Simulation summary

Within r²SCAN, Sn4S5 (I4/m) (-1.2% biaxial strain in the (110) plane) is found to have a minimum optical phonon frequency ω_min at the Γ point (imaginary modes negative) of 69.52 cm^-1.
Rb2Os3TaO12 (R-3m) was studied in HSE, where its calculated VBM–CBM gap equals 0.97 eV.
K2SiAs2 (Ibam) was studied in r²SCAN+rVV10, where its mass per unit volume equals 2.94 g cm⁻³, its decomposition energy ΔEd (compound minus competing phases) equals -87 meV atom⁻¹ and its crystal binding energy relative to isolated atoms equals 3.14 eV atom⁻¹.
Within r²SCAN, Ba8RhPt2Sn (Cmmm) is found to have a heat of formation of -0.52 eV atom⁻¹.
NaPrFeH6 (P3m1) was studied in r²SCAN shifted to the HSE06 gap (remark: 4f levels left out), where its direct absorption edge (α = 1 μm⁻¹) equals 3.31 eV, its calculated optical absorption onset relative to Eg equals 0.35 eV, its direct absorption edge (α = 10 μm⁻¹) equals 3.76 eV, its 589 nm absorption coefficient due to k-conserving transitions equals 0.00 per μm and its η_max of an ideal 0.5 μm thick solar cell (direct transitions only) equals 2.3 %.
delafossite YCuO2 (R-3m) was studied in r²SCAN, where its mass per unit volume equals 5.00 g cm⁻³, its decomposition energy ΔEd (compound minus competing phases) equals 21 meV atom⁻¹ and its crystal binding energy relative to isolated atoms equals 6.02 eV atom⁻¹.
Within r²SCAN, La13Zn2 (P-1) is found to have a La 5d projected DOS at the Fermi level (states/eV per La atom) of 1.05, a La 4f projected DOS at the Fermi level (states/eV per La atom) of 0.12 and a Zn 3d projected DOS at the Fermi level (states/eV per Zn atom) of 0.013.
Within r²SCAN, Y2Co2AlSn3 (Cm) is found to have an average interband contribution to Im(ε) in the 800–2500 nm range of 24.
Zr2FeIr3Si4 (P-4m2) was studied in r²SCAN, where its distance between the nearest iridium and silicon atoms equals 2.33 Å, its distance between the nearest iron and silicon atoms equals 2.37 Å and its distance between the nearest zirconium and silicon atoms equals 2.97 Å.
Sr2Cu4Ga3Al (P-4m2) was studied in r²SCAN, where its real part ε1 of the complex permittivity for 633 nm light equals -15 and its imaginary part of the relative permittivity at 633 nm equals 16.
Rb2CeAs2O6 (P-3m1) was studied in r²SCAN, where its calculated VBM–CBM gap equals 1.59 eV.
Within r²SCAN+rVV10 with HSE06 band edges, a titanium substitutional on silicon (Ti_Si) in SiS2 (P21/c) (in the growth environment that most promotes this defect) is found to have a formation energy with the Fermi level at midgap of 0.96 eV.